DFT results

ScGaS3 in Cmc21, temperature: 900, carriers: electrons, doping: 19 / AMSET, without screening, in r2SCAN with spin-orbit coupling / AMSET-calculated electron mobility μe at 900 K 4 cm²/(V s) / AMSET thermopower at n = 10¹⁹ cm⁻³ and T = 900 K -502 μV/K / maximum n-type power factor at 900 K (AMSET) 8.1 μW/(cm K²)